With r2SCAN+rVV10, we obtain for Mn2 Se6 Sn1 Tl2 in C2/m a N(E$_F$) with SOC of 0.34 per eV per atom.
Calculations on Ir1 Ni9 Ta2 in P$\bar{1}$ with r²SCAN yield a N(E$_F$) with SOC of 0.82 per eV per atom and an atomisation energy per atom including spin-orbit effects of 5.37 eV atom⁻¹.
With r²SCAN, we obtain for Al3 Hf2 Zr2 in P6/mmm a N(E$_F$) with SOC of 0.38 per eV per atom and an atomisation energy per atom including spin-orbit effects of 5.35 eV atom⁻¹.
With r²SCAN, we obtain for CaBiIrO6 in P-31c a N(E$_F$) with SOC of 0.30 per eV per atom.
With r²SCAN, we obtain for Ti4Ta4Nb3 in C2/m a N(E$_F$) with SOC of 1.26 per eV per atom and an atomisation energy per atom including spin-orbit effects of 6.12 eV atom⁻¹.
Calculations on Fe1 In4 Ir5 in P4/mmm with r²SCAN yield a N(E$_F$) with SOC of 0.36 per eV per atom.
Calculations on ZrPt6Zn5 in Cmmm with r²SCAN yield a N(E$_F$) with SOC of 0.21 per eV per atom and an atomisation energy per atom including spin-orbit effects of 4.35 eV atom⁻¹.